At the DFT (r2SCAN) level, Mg2Cu3Zn (P4332) shows a unit-cell volume of 345.4 Å³ and a number of atoms in the cell of 24.
At the SevenNet-l3i5 (machine-learned potential) level, VIr3 (Pm-3m) shows a unit cell volume (4 atoms) of 56.62 Å³.
According to MACE-MPA-0 (machine-learned potential), LiNbO3-type zinc tin trioxide has a unit cell volume (hexagonal axes) of 351.2 Å³ and a number of atoms in the cell of 30.
At the DFT-PBE level, Ge2Bi2Te5 (Cm) shows a volume of the unit cell of 607.7 Å³, a number of atoms in the cell of 18 and a volume per atom of 33.76 Å³.
According to r2SCAN+rVV10, CaTl2SnSe4 (I-42m) has a cell volume V (16 atoms) of 457.9 Å³ and a volume per atom of 28.62 Å³.
At the r2SCAN+D3(BJ) level, SiCl2F3I (Cmce) shows a conventional cell volume of 1262 Å³ and a number of atoms in the cell of 56.
According to SevenNet-l3i5 (machine-learned potential), Pt2Cu2Te3S (I4/mmm) has a cell volume V of 318.7 Å³ and a number of atoms in the cell of 16.
According to PBE+D3(BJ), MoReSn2S8 (P3m1) has a conventional cell volume (12 atoms) of 234.9 Å³ and a volume per atom of 19.58 Å³.